Task: estimate the PBE+D3(BJ) result for 1T-MnO₂ in P3̄m1.
Answer: net moment 3.0 μB per formula unit

Task: estimate the r2SCAN result for monoclinic Co1 Cu10 Fe1 Pd4 in C2/m (remark: another spin order may be lower).
Answer: magnetic moment 5.12 μB per formula unit

Q: What does r²SCAN+rVV10 give for tetragonal In1 S2 Sn1 in P4/mmm?
A: The net moment per formula unit is 0.00 μB.

Q: What does PBE+U give for tetragonal Co4 Gd2 Ge7 Zr2 in I4/mmm (remark: another spin order may be lower)?
A: The total spin moment per formula unit is 14.59 μB.

Q: What does optB86b-vdW give for monoclinic Bi1 Cu1 in P2₁/c?
A: The magnetic moment is 0.00 μB/formula unit.

Q: What does r²SCAN+U give for Na5Mn2AlF12 in P-1?
A: The net moment per formula unit is 0.00 μB.

Q: What does HSE06+D3 give for orthorhombic Br1 In1 O1 in Pmmn?
A: The total magnetic moment is 0.00 μB/formula unit.

Q: What does r²SCAN+U give for Ag3NiF6 in Pmma?
A: The net moment per formula unit is 0.00 μB.

Q: What does PBEsol+SOC give for monoclinic Au4 Mn1 in C2/m (remark: not the ground state)?
A: The total magnetic moment per formula unit is 0.00 μB.

Task: estimate the r2SCAN result for CoSnGe in F-43m.
Answer: total magnetic moment 0.00 μB per formula unit

Q: What does HSE06 give for BiMg6RhSn10O30 in Cm?
A: The magnetic moment is 0.00 μB per formula unit.

Q: What does r²SCAN+U give for triclinic Ba1 Ce1 Cr1 O6 Sr1 in P1?
A: The net moment is 0.00 μB per formula unit.

Q: What does PBEsol give for monoclinic Co2 Cu2 Ni3 Ru1 in C2/m (remark: another spin order may be lower)?
A: The net magnetic moment is 4.5 μB/formula unit.

Task: estimate the r²SCAN+U result for rhombohedral La1 Ni1 O6 Ru1 Sr1 in R3.
Answer: total magnetic moment per formula unit 0.00 μB

Task: estimate the r2SCAN result for Ca2YNi2 in R-3.
Answer: net magnetic moment 0.00 μB/formula unit

Q: What does r²SCAN+U give for tetragonal K11 Li1 Mn4 O16 in I4̄2m (remark: the magnetic order is undecided)?
A: The net moment is 0.00 μB per formula unit.

Task: estimate the LDA result for hexagonal Cd1 Ni5 in P6̄2m (remark: another spin order may be lower).
Answer: magnetic moment 2.07 μB/formula unit

Q: What does r²SCAN+rVV10 give for rhombohedral Ba2 I1 P1 in R3m?
A: The net magnetic moment is 0.00 μB/formula unit.

Task: estimate the r2SCAN result for hexagonal Fe2 Ti1 in P6₃/mmc.
Answer: net magnetic moment 3.40 μB/formula unit

Task: estimate the r2SCAN result for monoclinic As3 Ni4 Sb1 in P2₁/m.
Answer: total spin moment per formula unit 0.00 μB

Q: What does HSEsol give for tetragonal As1 Cd1 Cs1 in P4/nmm?
A: The magnetic moment is 0.00 μB per formula unit.

Q: What does HSE06+D3 give for chalcopyrite CdGeP₂?
A: The total magnetic moment is 0.00 μB per formula unit.

Q: What does r2SCAN give for cubic K3 Na1 O4 Rb4 in P4̄3m?
A: The magnetic moment is 0.00 μB/formula unit.

Q: What does r2SCAN give for orthorhombic Sb3 Si1 Ti5 in Cmcm?
A: The total spin moment per formula unit is 0.00 μB.

Task: estimate the HSE06 result for Co3Ni3Pd2 in Pmmm (remark: another spin order may be lower).
Answer: net moment 9.40 μB per formula unit

Q: What does PBE give for YPtP in P63/mmc?
A: The magnetic moment is 0.00 μB per formula unit.

Q: What does PBEsol give for NdTaSbO in P4/nmm (remark: another spin order may be lower)?
A: The net moment is 2.76 μB/formula unit.

Q: What does BEEF-vdW give for V2MnSi6 in C222?
A: The total spin moment is 0.77 μB/formula unit.

Task: estimate the r²SCAN+rVV10 result for trigonal As1 Sb5 Te3 in P3m1.
Answer: net moment per formula unit 0.00 μB

Task: estimate the r²SCAN+rVV10 result for monoclinic Ba1 F1 Sb1 Se2 in P2₁/m.
Answer: net magnetic moment per formula unit 0.00 μB

Task: estimate the LDA result for EuCd2As2 in P-3m1.
Answer: magnetic moment per formula unit 6.9 μB

Task: estimate the PBEsol result for tetragonal Co3 Fe4 Ni1 in P4/mmm.
Answer: total spin moment 17.05 μB per formula unit